[r²SCAN+rVV10] C₁₄H₁₂CuN₆NiO₂ [C2/c, no. 15]: electron effective mass m* = 30.00 mₑ